{"compound": "Ca2Mg(PO4)2·2H2O", "space_group": "P-1", "system": "H vacancy, site 2i at 0.08 0.17 0.68", "method": "r2SCAN with HSE06 band edges", "unpaired-electron count n_unp at a net charge of +1": 0.00, "unpaired-electron count n_unp at a net charge of 0": 1, "unpaired-electron count n_unp at a net charge of -1": 0.00}
{"compound": "NaMn2Cr3S8", "space_group": "R3m", "method": "r2SCAN", "Mn 3d orbital occupancy per atom": 5.2, "Mn 3d-band center vs. VBM (occupied states) [eV]": -3.17, "Cr 3d orbital occupancy per atom": 4.7, "Cr 3d-band center vs. VBM (occupied states) [eV]": -2.17, "S 3p orbital occupancy per atom": 4.8, "S 3p-band center vs. VBM (occupied states) [eV]": -3.03}